Simulation summary

Q: What does r2SCAN+rVV10 give for CrLiK<sub>2</sub>I<sub>6</sub> [P-3m1, trigonal]?
A: The conventional cell volume is 369.5 Å³, the number of formula units Z is 1 and the volume per atom is 36.95 Å³.

Q: What does r2SCAN meta-GGA give for Cu<sub>2</sub>Co<sub>3</sub>Th [P6/mmm, hexagonal]?
A: The unit cell volume (6 atoms) is 87.06 Å³.

Task: estimate the DFT-LDA result for PtCuBa<sub>2</sub>Ge<sub>6</sub> [Amm2, orthorhombic].
Answer: unit cell volume 407.1 Å³, number of formula units Z 2 and volume per atom 20.35 Å³

Task: estimate the PET-OMat-S (machine-learned potential) result for AgCuBeGeSe<sub>4</sub> [I-4, tetragonal].
Answer: unit cell volume 356.9 Å³ and number of atoms in the cell 16

Q: What does r2SCAN meta-GGA give for AgAuCaGe<sub>2</sub> [F222, orthorhombic]?
A: The unit-cell volume (20 atoms) is 406.3 Å³.

Task: estimate the SCAN result for NbTaLi<sub>2</sub>O<sub>6</sub> [R3, rhombohedral].
Answer: conventional cell volume (hexagonal axes) 334.7 Å³ and number of atoms in the cell 30

Q: What does SevenNet-0+D3(BJ) (machine-learned potential) give for rhombohedral NbKO<sub>3</sub>?
A: The cell volume V (hexagonal axes) is 200.2 Å³ and the number of formula units Z is 3.

Q: What does MEAM (force field) give for Pt<sub>4</sub>Mo<sub>5</sub> [I4/mmm, tetragonal]?
A: The conventional cell volume is 269.4 Å³ and the number of atoms in the cell is 18.

Task: estimate the SevenNet-l3i5 (machine-learned potential) result for HgSn<sub>3</sub>Pb<sub>2</sub>S<sub>6</sub> [Cm, monoclinic].
Answer: volume of the conventional unit cell (Z = 2) 622.2 Å³ and volume per atom 25.92 Å³

Task: estimate the r2SCAN+U+rVV10 result for Lu3CuO6 [P-1].
Answer: volume of the conventional unit cell (Z = 1) 120.7 Å³

Q: What does DFT (PBEsol) give for VTaN<sub>2</sub> [Pmm2, orthorhombic]?
A: The unit cell volume is 38.35 Å³ and the number of formula units Z is 1.

Q: What does DFT (PBEsol) give for Pb4Sn4Se5STe2 [Fmm2]?
A: The unit cell volume is 1804 Å³ and the number of atoms in the cell is 64.